DFT results

Sr4 Te3 in R-3m, pressurized to 1 GPa
functional: PBEsol
V/N: 38.2 Å³/atom

Ag2 S3 Se1 Sn1 Zn1 in Cm
functional: PET-OMAD-S+D3(BJ) (machine-learned potential)
V/N: 22.2 Å³/atom